Mg2Ga [P-62m]
functional: r2SCAN
formation enthalpy: -0.15 eV atom⁻¹
expt.: Mg2Ga (P-62c): formation enthalpy -27.2 kJ/mol (derived from measured fusion and liquid mixing enthalpies, fusion and mixing calorimetry)

R-3m Ba<sub>3</sub>P<sub>2</sub>O<sub>8</sub>(0001) on R-3c Al<sub>2</sub>O<sub>3</sub>(0001)
functional: r²SCAN+rVV10 with HSE06 band edges
barrier height for holes going from Ba<sub>3</sub>P<sub>2</sub>O<sub>8</sub> to Al<sub>2</sub>O<sub>3</sub>: 0.14 eV
barrier height for electrons going from Al<sub>2</sub>O<sub>3</sub> to Ba<sub>3</sub>P<sub>2</sub>O<sub>8</sub>: -1.00 eV

Ir<sub>2</sub>Mg<sub>2</sub>Ba [#139]
functional: r2SCAN
volume-normalized absorption cross section of a small nanosphere in water (400–700 nm): 12 μm²/μm³
volume-normalized absorption cross section of a small nanosphere in water (700–1350 nm): 3.3 μm²/μm³

Ge3O4 [Pbam], at 600 K
functional: r2SCAN
κ<sub>ph</sub>: 5.1 W/m-K
lattice thermal conductivity κ<sub>l</sub> in the absence of isotopic disorder: 5.1 W/m-K
phonon thermal conductivity for a grain size of 100 nm: 4.1 W/m-K
phonon thermal diffusivity D<sub>ph</sub>: 1.7 mm²/s
constant-volume heat capacity: 2.99 MJ/(m³ K)
heat-capacity-weighted anharmonic linewidth (% of frequency): 4.3

half-Heusler FeTiSb
functional: r2SCAN
calculated density: 6.93 g cm⁻³
signed distance to the hull of all other phases (positive above): 21 meV atom⁻¹
density of states at the Fermi energy: 0.40 per eV per atom

melt-quenched amorphous In–Zn–Ga–Sn–O (26.4 at.% In, 8.7 at.% Zn, 3.7 at.% Ga, 2.5 at.% Sn and 58.8 at.% O)
functional: r²SCAN+rVV10
remark: a learned potential made the glass
mass density (ρ): 6.56 g cm⁻³

Pt<sub>2</sub>Tm<sub>5</sub> [#15]
functional: r²SCAN+rVV10
modulus of rigidity (G): 21 GPa
Young modulus: 57 GPa

Pt<sub>3</sub>MnLa<sub>2</sub>Si<sub>4</sub>(112) surface [#115], terminated by Pt over Si
functional: r2SCAN
outward relaxation of surface Pt atoms relative to the slab center: -0.32 Å

RhTl<sub>2</sub>RbBr<sub>6</sub> [#14]
functional: r²SCAN+rVV10
hull distance: 50 meV atom⁻¹
cohesive energy of the solid: 3.00 eV atom⁻¹
calculated density: 5.61 g cm⁻³
energy of formation including the spin-orbit interaction: -0.935 eV atom⁻¹

body-centered tetragonal In
functional: r²SCAN+SOC
in-plane ρ<sub>0</sub> × λ (⊥ c): 7.625 10⁻¹⁶ Ω m²
ρ<sub>0λ</sub> along c: 7.296 10⁻¹⁶ Ω m²

Al<sub>3</sub>GaN<sub>4</sub> [#215]
functional: r2SCAN
number of 4s electrons per gallium atom in filled states: 0.7
occupied Ga 4s band center relative to the valence band maximum: -6.74 eV
number of 4p electrons per gallium atom in filled states: 1.0
occupied Ga 4p band center relative to the valence band maximum: -2.70 eV
number of 3p electrons per aluminum atom in filled states: 0.8
occupied Al 3p band center relative to the valence band maximum: -2.84 eV

KSi2P3 [C2/c]
functional: AM05
formation enthalpy: -0.36 eV atom⁻¹

Mo<sub>3</sub>ScZnO<sub>8</sub> [#9]
functional: r²SCAN+U
theoretical minimum direct band gap: 1.50 eV

VSe<sub>2</sub>/single-layer SnSe<sub>2</sub> junction
functional: r²SCAN+rVV10
unrelaxed work of adhesion: 0.253 J m-2
equilibrium interlayer distance d<sub>eq</sub>: 3.446 Å
work function Φ of the contact: 5.226 eV
vacuum level shift on adding the 2D layer: 0.100 eV

Mn<sub>2</sub>NaCsP<sub>2</sub> [#129]
functional: HSE06
theoretical minimum direct band gap: 1.55 eV

Ga<sub>2</sub>CoIr<sub>2</sub>FeHf<sub>2</sub> [#115]
functional: PBEsol
atomic volume: 14.4 Å^3/atom